{"formula": "Ba3InS4Cl", "sg": "I4/mcm", "xc": "r²SCAN+D4", "computed smallest valence-to-conduction band separation at the same k-point [eV]": 3.40}
{"formula": "cubic Mn4Be3Ge3O12S", "sg": "P-43n", "xc": "r²SCAN+U", "formation enthalpy [eV/atom]": -2.21}
{"formula": "chalcopyrite ZnSiSb2", "xc": "r²SCAN and r²SCAN+rVV10", "remark": "signs depend on the cell's orientation", "EO coefficient r63 [pm/V]": -3.79, "EO coefficient r41 [pm/V]": -3.51}
{"formula": "TlCa3I8", "sg": "R-3m", "xc": "r²SCAN+rVV10", "average Bader charge of Tl [e]": 0.67, "average Bader charge of Ca [e]": 1.52, "average Bader charge of I [e]": -0.65}